Simulation summary

We ran DFT-PBE on KCrSe$_{2}$ (R$\bar{3}$m) and found that its cell volume V (hexagonal axes, 12 atoms) is 287.0 Å³.

When HfVRe (Imma) is calculated with DFT-PBE, the cell volume V is 202.1 Å³ and the number of formula units Z is 4.

When SrAcAsSe (R3m) is calculated with r2SCAN+rVV10, the cell volume V (hexagonal axes, 12 atoms) is 385.0 Å³.

We ran PBE+D4 on body-centered tetragonal In and found that its cell volume V (2 atoms) is 52.26 Å³.

We ran PBEsol+D3(BJ) on Li$_{2}$CdSnS$_{4}$ (I$\bar{4}$2m) and found that its cell volume V (Z = 2) is 342.8 Å³.

When TiMo$_{2}$WTe$_{8}$ (Pmm2) is calculated with rev-vdW-DF2, the cell volume V is 306.9 Å³ and the number of atoms in the cell is 12.

When Hf$_{6}$AlSn (Pm$\bar{3}$) is calculated with PET-OMat-S (machine-learned potential), the cell volume V is 169.9 Å³ and the number of atoms in the cell is 8.

We ran PBE+D3 on cubic perovskite BaTiO$_{3}$ and found that its cell volume V is 63.65 Å³, its number of atoms in the cell is 5 and its volume per atom is 12.73 Å³.

When Fe4GeAs3 (R3) is calculated with DFT-r2SCAN, the cell volume V (hexagonal axes, Z = 3) is 351.4 Å³.

We ran DFT-r2SCAN on Ti6InAl5 (Immm) and found that its cell volume V (Z = 2) is 397.2 Å³.

When Mg$_{2}$MnCdS$_{2}$Te$_{2}$ (Cm) is calculated with DFT-r2SCAN, the cell volume V (32 atoms) is 893.7 Å³.

We ran DFT-r2SCAN on Mg7S3SeTe3 (R3m) and found that its cell volume V (hexagonal axes) is 1161 Å³, its number of atoms in the cell is 42 and its volume per atom is 27.64 Å³.

When TaPt$_{3}$ (P2$_{1}$/m) is calculated with r2SCAN0, the cell volume V (16 atoms) is 245.1 Å³ and the volume per atom is 15.32 Å³.

We ran DFT-PBEsol on rock-salt VN (Fm-3m) and found that its cell volume V (8 atoms) is 68.05 Å³.

When CuB2C8N8 (C2/m) is calculated with HSE06+D3, the cell volume V (38 atoms) is 575.6 Å³.

When La$_{2}$W$_{2}$Si$_{2}$C (C2/m) is calculated with DFT-r2SCAN, the cell volume V is 272.9 Å³ and the number of atoms in the cell is 14.

When AuInTeSe (P1) is calculated with DFT-r2SCAN, the cell volume V is 239.4 Å³ and the number of formula units Z is 2.

We ran rMS-RPBEl on post-perovskite MgGeO$_{3}$ and found that its cell volume V is 188.1 Å³, its number of atoms in the cell is 20 and its volume per atom is 9.404 Å³.

When SrBi$_{2}$O$_{4}$ (C2/m) is calculated with DFT-r2SCAN, the cell volume V is 532.0 Å³, the number of formula units Z is 4 and the volume per atom is 19.00 Å³.

When EuZnAl$_{3}$ (F222) is calculated with DFT-r2SCAN, the cell volume V is 406.9 Å³ and the number of atoms in the cell is 20.

When Ti$_{2}$NbV$_{2}$B$_{6}$ (Cmmm) is calculated with DFT-r2SCAN, the cell volume V is 211.0 Å³ and the number of atoms in the cell is 22.

We ran PET-OMat-S (machine-learned potential) on Ti$_{2}$NbCu$_{6}$Al$_{3}$ (P4/mmm) and found that its cell volume V (Z = 1) is 166.9 Å³.

We ran DFT-r2SCAN on BaZrO$_{3}$ (I4/mcm) and found that its cell volume V (Z = 4) is 297.4 Å³ and its volume per atom is 14.87 Å³.

We ran HSE12s on LaAu$_{5}$ (F$\bar{4}$3m) and found that its cell volume V is 491.1 Å³ and its number of atoms in the cell is 24.